{"compound": "Cr4SnTe8", "space_group": "R-3m", "method": "r²SCAN+rVV10", "magnitude of the Te spin magnetic moment with spin-orbit coupling [Bohr magnetons]": 0.17, "total spin moment M_spin with spin–orbit coupling (SOC) [μB per formula unit]": 11.27}
{"compound": "V5Ge", "space_group": "Cmmm", "method": "DFT-r2SCAN", "3d-projected electron count per V site in the occupied bands": 4.0, "centroid of the occupied V 3d PDOS (EF = 0) [eV]": -1.48, "4s-projected electron count per Ge site in the occupied bands": 1.4, "centroid of the occupied Ge 4s PDOS (EF = 0) [eV]": -9.62, "4p-projected electron count per Ge site in the occupied bands": 3.2, "centroid of the occupied Ge 4p PDOS (EF = 0) [eV]": -3.73}
{"compound": "PtP2O6F2 (0001) surface", "space_group": "P-3", "system": "terminated by F over P", "method": "r²SCAN+rVV10", "γ_surf [J/m²]": 0.12}
{"compound": "LiMg2Ga", "space_group": "Fm-3m", "method": "DFT-r2SCAN", "absorption cross section per unit volume of a small sphere in water from 400 to 700 nm [μm²/μm³]": 5.4, "absorption cross section per unit volume of a small sphere in water from 700 to 1350 nm [μm²/μm³]": 1.2}
{"compound": "ZrTa2C2", "space_group": "R-3m", "method": "DFT-r2SCAN", "crystallographic density Dx [g/cc]": 11.75, "energy relative to competing phases [meV per atom]": -9, "atomisation energy per atom [eV per atom]": 8.16, "total DOS at the Fermi energy [per eV per atom]": 0.19}
{"compound": "Pd5Pt5Al2", "space_group": "C2/m", "method": "DFT-r2SCAN", "shear modulus G [GPa]": 64.7, "modulus of elasticity [GPa]": 176, "Poisson's coefficient ν": 0.36, "crystallographic density Dx [g/cc]": 14.6, "bulk modulus −V(∂P/∂V) [GPa]": 213, "Ranganathan–Ostoja-Starzewski anisotropy index": 0.88}
{"compound": "Tb2Pt9Ge3", "space_group": "C2/c", "method": "DFT-r2SCAN", "4p-projected electron count per Ge site in the occupied bands": 2.8, "centroid of the occupied Ge 4p PDOS (EF = 0) [eV]": -4.99}
{"compound": "Mg4Pd3Pt", "space_group": "R-3m", "method": "DFT-r2SCAN", "reflectance at 450 nm [%]": 53, "reflectance at 550 nm [%]": 64, "reflectance at 633 nm [%]": 69, "reflectance at 650 nm [%]": 70}
{"compound": "kermesite (Sb2OS2)", "system": "negative charge carriers (e⁻)", "method": "r²SCAN + spin-orbit coupling", "Seebeck coefficient S at T = 900 K and doping concentration 1e+18 cm⁻³ [μV K⁻¹]": -636, "Seebeck coefficient S at T = 900 K and doping concentration 1e+19 cm⁻³ [μV K⁻¹]": -438, "Seebeck coefficient S at T = 900 K and doping concentration 1e+20 cm⁻³ [μV K⁻¹]": -240, "Seebeck coefficient S at T = 900 K and doping concentration 1e+21 cm⁻³ [μV K⁻¹]": -43}
{"compound": "NaCuZrSe2S", "space_group": "C2/m", "method": "DFT-HSE06", "calculated smallest direct gap [eV]": 0.96, "calculated SOC-corrected band gap [eV]": 0.94}
{"compound": "C10H18O4", "space_group": "P-1", "method": "r²SCAN + spin-orbit coupling", "spin-orbit-induced spin splitting in the valence band [meV]": 0.00, "α (VB spin splitting) [eV Å]": 0.00, "magnitude of the conduction-band spin splitting [meV]": 0.00, "conduction-band spin-splitting constant α [eV Å]": 0.00}
{"compound": "Zr5Ge4", "space_group": "P41212", "method": "DFT-r2SCAN", "Zr-4d N(EF) per eV per Zr atom": 0.88, "Ge-4s N(EF) per eV per Ge atom": 0.008, "Ge-4p N(EF) per eV per Ge atom": 0.12}
{"compound": "La2RuCuC", "space_group": "P4/mmm", "method": "DFT-r2SCAN", "bulk modulus B0 [GPa]": 96}
{"compound": "VNi14Al", "space_group": "P4/mmm", "method": "DFT-r2SCAN", "calculated Eg [eV]": 0.00}
{"compound": "Ca5SnBr12", "space_group": "C2/m", "method": "r²SCAN+rVV10", "mh* (DOS) [m0]": 6.3, "NV (300 K) [cm^-3]": 3.9e+20, "energy spacing of the two uppermost valence bands [eV]": 0.85}
{"compound": "MgPtCuGa", "space_group": "F-43m", "method": "BLYP", "ΔEf [eV per atom]": -0.49}